Calculated properties

Calculations on C8H18Cl6N10P6 in P-1 with r²SCAN+rVV10 yield a nearest neighbours (C–H) of 1.09 Å, a nearest neighbours (C–N) of 1.46 Å, a nearest neighbours (P–N) of 1.57 Å and a nearest neighbours (P–Cl) of 2.02 Å. With r²SCAN+rVV10, we obtain for BaAg2IrBr8 in P-1 a nearest neighbours (Ir–Br) of 2.46 Å, a nearest neighbours (Ag–Br) of 2.68 Å and a nearest neighbours (Ba–Br) of 3.22 Å. With r²SCAN+rVV10, we obtain for C9H8N2S in P43 a nearest neighbours (H–N) of 1.01 Å, a nearest neighbours (C–H) of 1.08 Å, a nearest neighbours (C–N) of 1.31 Å, a nearest neighbours (C–C) of 1.37 Å and a nearest neighbours (C–S) of 1.72 Å. With r2SCAN, we obtain for Bi2Ag4O5 in Pnna a nearest neighbours (Ag–O) of 2.09 Å and a nearest neighbours (Bi–O) of 2.10 Å.